First-principles data

NbTaSe₃ (P2₁/m) | r2SCAN meta-GGA | bulk modulus B0 68 GPa
lithium calcium orthophosphate (LiCaPO₄) (P31c) | r2SCAN meta-GGA | bulk modulus B0 46 GPa
Au₅Mg₄Sc (P4/mmm) | r2SCAN meta-GGA | bulk modulus B0 94 GPa
UCo2Ge2 (C2/m) | r2SCAN meta-GGA | bulk modulus B0 128 GPa
RuPb₂CaO₆ (R-3) | r2SCAN meta-GGA | bulk modulus B0 105 GPa
InSbSSe₂ (P3m1) | PET-OMAD-S+D3(BJ) (machine-learned potential) | bulk modulus B0 54 GPa
CdLaPO (R-3m) | r2SCAN meta-GGA | bulk modulus B0 85 GPa
GdIrIn (P-62m) | r2SCAN meta-GGA | bulk modulus B0 117 GPa
Eu₄B₄O₁₁F₂ (C2/c) | r2SCAN meta-GGA | bulk modulus B0 141 GPa
Zn₂Au₅Mg (I4/mmm), lattice parameters set to MgAu₅Ag₂ values | DFT (PBEsol) | bulk modulus B0 109 GPa
Mn₃Ta (Fm-3m) | r2SCAN meta-GGA | bulk modulus B0 106 GPa
SnRhFeTi (F-43m) | r2SCAN meta-GGA | bulk modulus B0 169 GPa